With DFT-LDA, we obtain for BaLi2Se2 [I4/mmm] a cell volume V of 217.8 Å³ and a number of formula units Z of 2. With r2SCAN+rVV10, we obtain for Zn2AlSb(OH)12 [P-3, no. 147] a unit-cell volume (Z = 1) of 242.5 Å³ and a volume per atom of 8.660 Å³. With r2SCAN meta-GGA, we obtain for Pt8In [I4/mmm, no. 139] a unit cell volume of 282.1 Å³ and a number of formula units Z of 2. Calculations on BST50 [Amm2, no. 38] with SevenNet-0 (machine-learned potential) yield a unit-cell volume (20 atoms) of 259.3 Å³. With r2SCAN meta-GGA, we obtain for TmZrN2 [R-3m, no. 166] a volume of the conventional unit cell (hexagonal axes, 12 atoms) of 152.5 Å³ and a volume per atom of 12.71 Å³. With GGA-PBEsol, we obtain for Sn2Te5 [C2/m] a volume of the unit cell of 462.2 Å³ and a number of formula units Z of 2. Calculations on Y3Ir2Au [P4/mmm, no. 123] with r2SCAN meta-GGA yield a conventional cell volume (6 atoms) of 125.9 Å³. Calculations on BaSrZrTiO6 [F-43m, no. 216] with r2SCAN meta-GGA yield a unit cell volume of 535.8 Å³ and a number of atoms in the cell of 40. With r2SCAN meta-GGA, we obtain for Sr2Ga [Pnma, no. 62] a unit cell volume (Z = 4) of 430.9 Å³ and a volume per atom of 35.91 Å³. Calculations on MnFeAl2 [P4/mmm, no. 123] with r2SCAN meta-GGA (remark: doubtful: it relaxed to a cell whose proportions differ from the given one's by over 8%) yield a volume of the unit cell (Z = 1) of 53.27 Å³. With r2SCAN+rVV10, we obtain for LiMgIn2Br5 [Cmc2_1, no. 36] a unit-cell volume (36 atoms) of 1032 Å³. Calculations on Ga4Te2SeS [R3m, no. 160] with rVV10 yield a unit cell volume (hexagonal axes) of 664.7 Å³ and a number of atoms in the cell of 24.